Computed values

r2SCAN+rVV10 run on Cs2PbCl6 in Fm-3m finished: magnetic moment = 0.00 μB per formula unit
vdW-DF2 run on tetragonal Sr2Rh4NiP3 in P-4m2 finished: net moment per formula unit = 0.21 μB
r²SCAN run on hexagonal Co6Si2B in P-62m finished: total magnetic moment = 0.00 μB/formula unit
r²SCAN run on orthorhombic CaGa2O4 in Pna21 finished: total spin moment = 0.00 μB per formula unit
r²SCAN run on tetragonal PrRuSi in P4/nmm (remark: 4f moments left out) finished: net moment m per formula unit = 0.00 Bohr magnetons
r2SCAN+rVV10 run on tetragonal GeSb2S7 in P-421m finished: net moment = 0.00 μB/formula unit
r²SCAN run on Cs2SnTe5 in I4/mcm finished: magnetic moment = 0.00 μB per formula unit
HSE06 run on tetragonal FeF4 in I41md finished: magnetic moment per formula unit = 0.00 μB
HSE06 run on tetragonal MnRh2Al3 in P4/mmm finished: net moment = 3.12 μB/formula unit
r²SCAN run on tetragonal BaTiO2S in P4mm finished: net magnetic moment = 0.00 μB per formula unit
r²SCAN run on tetragonal GeSeS in P42/nmc finished: net moment per formula unit = 0.00 μB
r2SCAN+U run on trigonal HfO2 in P-31m finished: total spin moment = 0.00 μB per formula unit
PBEsol run on Zr7AgGa2 in P4/mmm finished: magnetic moment = 0.00 μB/formula unit
r²SCAN run on rhombohedral Fe7Pt6 in R-3m finished: total spin moment = 22.20 μB/formula unit
r²SCAN run on tetragonal Mn2Fe3Pt2Ni3 in P4mm (remark: not the ground state) finished: total magnetic moment = 20.26 μB/formula unit
WC run on L12 PtNi3 in Pm-3m finished: total spin moment = 2.30 μB per formula unit
r²SCAN run on tetragonal LiNb8O10 in I41/amd finished: total spin moment = 0.00 μB per formula unit
HSEsol run on rhombohedral DyTlSeTe in R3m (remark: another spin order may be lower) finished: total spin moment = 4.89 μB/formula unit
OFR2 run on monoclinic VPtSSe3 in Pm (remark: another spin order may be lower) finished: net magnetic moment = 0.99 μB per formula unit
r²SCAN run on rhombohedral SnCN2 in R-3m finished: total spin moment per formula unit = 0.00 μB
r2SCAN+rVV10 run on Ga2Te11(NH2)2 in P1 finished: magnetic moment = 0.00 μB per formula unit
r²SCAN run on orthorhombic V11Mn8Al5 in Cmmm (remark: the magnetic order is undecided) finished: total spin moment per formula unit = 12.41 μB
r2SCAN+rVV10 run on tetragonal RbRh4As4 in I4/m finished: net moment per formula unit = 0.00 μB
PBEsol run on rhombohedral NaVS2 in R3m (remark: not the ground state) finished: magnetic moment per formula unit = 2.0 μB
r²SCAN run on rhombohedral KLi6MoO6 in R-3m (remark: the magnetic order is undecided) finished: magnetic moment = 1.00 μB per formula unit
HSE06 run on triclinic Gd8CoAl7O24 in P-1 finished: net magnetic moment = 0.00 μB per formula unit
r²SCAN run on antifluorite Na2Se finished: total magnetic moment = 0.00 μB per formula unit
r²SCAN run on tetragonal La6CuGa in I4/mmm finished: magnetic moment = 0.00 μB per formula unit
r2SCAN+U run on monoclinic CdFeVO5 in C2/c finished: total magnetic moment per formula unit = 0.00 μB
r²SCAN run on trigonal TaNb2Re3 in P-3m1 finished: net magnetic moment = 0.00 μB per formula unit
r²SCAN run on tetragonal LuAuTe2 in P-421m finished: total magnetization = 0.00 μB per formula unit
HSE06 run on monoclinic LiNiO2 in P21/c finished: total magnetic moment per formula unit = 0.00 μB